Computed values

orthorhombic FeIr5 (space group Cmmm) / r2SCAN / energy above hull: 22 meV/atom / cohesive energy: 6.78 eV/atom / states at Fermi level: 0.77 per eV per atom / unenhanced Sommerfeld coefficient: 10.92 mJ/(mol K²) / density: 20.22 g/cm³ / formation energy with spin-orbit coupling: -0.068 eV/atom
γ-Nb4N3 / r2SCAN / isochoric heat capacity (50 K): 23.8 J/(mol K) / isochoric heat capacity (100 K): 66.5 J/(mol K) / isochoric heat capacity (200 K): 112.7 J/(mol K) / isochoric heat capacity (298 K): 138.6 J/(mol K) / isochoric heat capacity (600 K): 163.8 J/(mol K) / isochoric heat capacity (1000 K): 170.1 J/(mol K)
monoclinic Mg2Ag2In (space group C2/c) / r2SCAN / energy above hull: 18 meV/atom / cohesive energy: 2.47 eV/atom / states at Fermi level: 0.25 per eV per atom / unenhanced Sommerfeld coefficient: 3.00 mJ/(mol K²) / density: 6.54 g/cm³
trigonal Sm2SiCl2 (space group P-3m1) / r²SCAN+rVV10 / energy above hull: 15 meV/atom / states at Fermi level: 0.05 per eV per atom / unenhanced Sommerfeld coefficient: 0.60 mJ/(mol K²) / density: 4.86 g/cm³
monoclinic FeAuSb4 (space group P2/m) / r2SCAN / energy above hull: 35 meV/atom / cohesive energy: 3.04 eV/atom / states at Fermi level: 0.33 per eV per atom / unenhanced Sommerfeld coefficient: 4.62 mJ/(mol K²) / density: 8.62 g/cm³ / formation energy with spin-orbit coupling: -0.003 eV/atom
MgZnCoF6 (space group P-31c) / r²SCAN+U / vibrational entropy (50 K): 9.9 J/(mol K) / vibrational entropy (100 K): 44.1 J/(mol K) / vibrational entropy (200 K): 127.8 J/(mol K) / vibrational entropy (298 K): 198.0 J/(mol K) / vibrational entropy (600 K): 341.1 J/(mol K) / vibrational entropy (1000 K): 452.7 J/(mol K)
monoclinic BaCrS3 (space group Cm) / r2SCAN / energy above hull: 91 meV/atom / cohesive energy: 4.32 eV/atom / states at Fermi level: 0.62 per eV per atom / unenhanced Sommerfeld coefficient: 7.35 mJ/(mol K²) / density: 4.25 g/cm³
monoclinic La4PdPtI2 (space group P2/m) / r²SCAN+rVV10 / energy above hull: 1 meV/atom / cohesive energy: 5.00 eV/atom / states at Fermi level: 0.88 per eV per atom / unenhanced Sommerfeld coefficient: 16.56 mJ/(mol K²) / density: 7.07 g/cm³ / formation energy with spin-orbit coupling: -1.189 eV/atom
rhombohedral MgNiTi2O6 (space group R3) / r²SCAN+U / isochoric heat capacity (50 K): 12 J/(mol K) / isochoric heat capacity (100 K): 56 J/(mol K) / isochoric heat capacity (200 K): 139 J/(mol K) / isochoric heat capacity (298 K): 184 J/(mol K) / isochoric heat capacity (600 K): 229 J/(mol K) / isochoric heat capacity (1000 K): 242 J/(mol K)
cubic Li3GaN2 (space group Ia-3) / r2SCAN / isochoric heat capacity (50 K): 5.4 J/(mol K) / isochoric heat capacity (100 K): 26.4 J/(mol K) / isochoric heat capacity (200 K): 75.6 J/(mol K) / isochoric heat capacity (298 K): 105.6 J/(mol K) / isochoric heat capacity (600 K): 136.2 J/(mol K) / isochoric heat capacity (1000 K): 144.6 J/(mol K)
amorphous Si54B31P15 oxide / r²SCAN+rVV10 (remark: a learned potential made the glass) / vibrational entropy at 300 K: 1.66 k_B per atom / zero-point energy: 112 meV/atom
B2 RhAl (space group Pm-3m) / r2SCAN / heat capacity at constant pressure at 300 K: 45.4 J/(mol K) / specific heat at 300 K: 0.350 J/(g K) / electrons part of heat capacity: 0.4 J/(mol K)
LaAu (space group Pnma) / r2SCAN / vibrational entropy (50 K): 22.4 J/(mol K) / vibrational entropy (100 K): 50.0 J/(mol K) / vibrational entropy (200 K): 82.4 J/(mol K) / vibrational entropy (298 K): 102.0 J/(mol K) / vibrational entropy (600 K): 136.6 J/(mol K) / vibrational entropy (1000 K): 162.0 J/(mol K)
orthorhombic Ca3Au2Si3 (space group Cmcm) / r2SCAN / energy above hull: 39 meV/atom / cohesive energy: 4.08 eV/atom / states at Fermi level: 0.34 per eV per atom / unenhanced Sommerfeld coefficient: 6.40 mJ/(mol K²) / density: 5.61 g/cm³ / formation energy with spin-orbit coupling: -0.708 eV/atom
orthorhombic LaTiO3, uniaxially strained by -0.8% along [001] / PBEsol+DMFT / electronic heat capacity coefficient γ: 12.405 mJ/(mol K²)
tetragonal Ti2Mn2Co2AlGe (space group P-4m2) / PBEsol+DMFT / electronic heat capacity coefficient γ: 48.968 mJ/(mol K²)
delta′-NbN (space group P63/mmc), at 2.5 GPa / r2SCAN / lowest optical phonon at the zone centre (negative if imaginary): 177.0 cm⁻¹ / mean linear thermal expansion coefficient at 300 K: 4.575 10⁻⁶/K / thermal expansion coefficient across the c axis at 300 K: 5.757 10⁻⁶/K / thermal expansion coefficient along the c axis at 300 K: 2.212 10⁻⁶/K / mean Grüneisen parameter at 300 K: 1.637 / heat capacity at constant pressure at 300 K: 37.10 J/(mol K) [measured: NbN (cubic, Fm-3m) at ambient pressure: linear thermal expansion coefficient = 10.1 10⁻⁶/K (293 to 1273 K); NbN (fcc, Fm-3m) at ambient pressure: linear thermal expansion coefficient = 10.1 10⁻⁶/K; NbN (phase not stated) at ambient pressure: heat capacity = 10.41 cal/(mol K) (293 K)]
Y3PdAg2 (space group P4/mmm) / PBEsol+DMFT / electronic heat capacity coefficient γ: 11.268 mJ/(mol K²)
rhombohedral Sc2(CN2)3 (space group R-3c) / r2SCAN / isochoric heat capacity (50 K): 22 J/(mol K) / isochoric heat capacity (100 K): 69 J/(mol K) / isochoric heat capacity (200 K): 138 J/(mol K) / isochoric heat capacity (298 K): 175 J/(mol K) / isochoric heat capacity (600 K): 223 J/(mol K) / isochoric heat capacity (1000 K): 249 J/(mol K)
Cu3Sn:Ag,Bi (3 Ag_Cu per 30 Cu sites, 1 Bi_Sn per 10 Sn sites) / r2SCAN / volume change on forming from the elements: -8.34 % / heat of formation: 0.0340 eV/atom / energy above competing phases: 0.0573 eV/atom
HfZrAuN (space group Cmcm) / r2SCAN / energy above hull: 0.0 meV/atom / cohesive energy: 6.38 eV/atom / states at Fermi level: 0.28 per eV per atom / unenhanced Sommerfeld coefficient: 2.68 mJ/(mol K²) / density: 12.67 g/cm³ / formation energy with spin-orbit coupling: -1.330 eV/atom
monoclinic Ca2AlGeP (space group P21/m) / r2SCAN / isochoric heat capacity (50 K): 29.5 J/(mol K) / isochoric heat capacity (100 K): 70.5 J/(mol K) / isochoric heat capacity (200 K): 104.5 J/(mol K) / isochoric heat capacity (298 K): 114.5 J/(mol K) / isochoric heat capacity (600 K): 122.0 J/(mol K) / isochoric heat capacity (1000 K): 124.0 J/(mol K)
tetragonal Ag3ZnGa12 (space group P4/mmm) / r2SCAN / energy above hull: 149 meV/atom / cohesive energy: 2.62 eV/atom / states at Fermi level: 0.36 per eV per atom / unenhanced Sommerfeld coefficient: 13.6 mJ/(mol K²) / density: 7.29 g/cm³
Pd4ZnAg2 (space group Immm), on the lattice of Pd4Ag2Hg / PBEsol+DMFT / electronic heat capacity coefficient γ: 7.252 mJ/(mol K²)
hexagonal Sc3CoAl3Ge2 (space group P-62m), +0.5% (10-10) biaxial strain / PBEsol+DMFT / electronic heat capacity coefficient γ: 7.614 mJ/(mol K²)
orthorhombic Pd2B (space group Pbcn) / r²SCAN, harmonic, at constant volume / harmonic heat capacity at 298 K by r2SCAN: 63.3 J/(mol K)
orthorhombic Ca5MgZn6 (space group Immm) / r2SCAN / energy above hull: 66 meV/atom / cohesive energy: 1.94 eV/atom / states at Fermi level: 0.60 per eV per atom / unenhanced Sommerfeld coefficient: 17.0 mJ/(mol K²) / density: 3.70 g/cm³
hexagonal LaRh2Zn3 (space group P6/mmm) / PBEsol+DMFT / electronic heat capacity coefficient γ: 7.812 mJ/(mol K²)
monoclinic CaLa2HfO6 (space group P21/c) / r2SCAN / vibrational entropy (50 K): 20 J/(mol K) / vibrational entropy (100 K): 68 J/(mol K) / vibrational entropy (200 K): 162 J/(mol K) / vibrational entropy (298 K): 238 J/(mol K) / vibrational entropy (600 K): 394 J/(mol K) / vibrational entropy (1000 K): 518 J/(mol K)
Y2Sc3Pd2 (space group C2/m) / r2SCAN / energy above hull: 35 meV/atom / cohesive energy: 4.60 eV/atom / states at Fermi level: 0.92 per eV per atom / unenhanced Sommerfeld coefficient: 15.12 mJ/(mol K²) / density: 5.27 g/cm³
monoclinic Sc4Mg5Ag2 (space group P2/m) / r2SCAN / energy above hull: 65 meV/atom / cohesive energy: 2.82 eV/atom / states at Fermi level: 0.81 per eV per atom / unenhanced Sommerfeld coefficient: 21.1 mJ/(mol K²) / density: 3.48 g/cm³
orthorhombic Mg4Al (space group Immm) / PET-OMAD-S (machine-learned potential) / lowest optical phonon at the zone centre (negative if imaginary): 86.87 cm⁻¹ / mean linear thermal expansion coefficient at 300 K: 30.29 10⁻⁶/K / mean Grüneisen parameter at 300 K: 1.879 / heat capacity at constant pressure at 300 K: 123.05 J/(mol K) / entropy at 298.15 K: 155.25 J/(mol K)